Simulation summary

We ran r2SCAN+rVV10 on C13H14Cl2N2Pb (P21/m) and found that its in-plane electron mass is 1.9 m_e, its conduction-band density-of-states effective mass is 2.0 m_e, its 300 K effective density of conduction-band states N_C is 7.3e+19 cm⁻³, its energy offset of the second conduction band from the first is 0.02 eV, its hole effective mass is 5.0 m_e and its effective hole mass in the layer plane is 3.8 m_e.
When AgZnInSe3 (Cm) is calculated with r2SCAN+rVV10, the silver phonon band centre is 76 cm^-1, the zinc phonon band centre is 141 cm^-1, the indium phonon band centre is 124 cm^-1 and the selenium phonon band centre is 152 cm^-1.
We ran MACE-MPA-0 (machine-learned potential) on Ga2AlP2Sb (Imm2, No. 44) and found that its lowest optical-branch frequency at the BZ center (negative for an imaginary mode) is 79.76 cm^-1.
When SmSnF7 (P2_1/c, No. 14) is calculated with r2SCAN (remark: 4f levels left out), the energy above the convex hull is 0.0 meV/atom, the ρ_calc is 4.88 g/cm^3 and the formation energy E_f calculated with spin–orbit coupling (SOC) is -3.507 eV atom⁻¹.